Task: estimate the r²SCAN result for BaCaSc2F10 (I4/mmm, tetragonal).
Answer: average self-force constant of Ba 87 N/m, average self-force constant of Ca 160 N/m, average self-force constant of Sc 269 N/m and average self-force constant of F 110 N/m

Task: estimate the r²SCAN+rVV10 result for CaY2Te4 (Imma, orthorhombic).
Answer: average self-force constant of Ca 66 N/m, average self-force constant of Y 101 N/m and average self-force constant of Te 82 N/m

Task: estimate the r²SCAN result for AgCuPO4 (I-4, tetragonal).
Answer: average self-force constant of Ag 68 N/m, average self-force constant of Cu 174 N/m, average self-force constant of P 904 N/m and average self-force constant of O 315 N/m

Q: What does r²SCAN give for Gd2W3O12 (Pbcn, orthorhombic)?
A: The average self-force constant of Gd is 212 N/m, the average self-force constant of W is 1095 N/m and the average self-force constant of O is 276 N/m.